With DFT (r2SCAN), we obtain for Dy3Ni6Si2 [Im-3m] a plasmonic figure of merit −ε′/ε″ at 633 nm of 0.43, a solar absorptance αs (opaque) of 40 %, a visible transmittance T_vis at a film thickness of 10 nm of 21 % and an average interband contribution to Im(ε) in the 800–2500 nm range of 42. With r²SCAN+rVV10, we obtain for Y2TeSe [R3m] a plasmonic figure of merit −ε′/ε″ at 633 nm of 0.75, a solar absorptance αs (opaque) of 51 %, a visible transmittance T_vis at a film thickness of 10 nm of 60 %, a spectral width of the hyperbolic regime of 0.00 eV and an average interband contribution to Im(ε) in the 800–2500 nm range of 34.